Computed values

formula & symmetry & functional & unit-cell volume (10 atoms) [Å³] \\
\hline
ErCu2Ga2 & I4/mmm & r2SCAN meta-GGA & 165.8 \\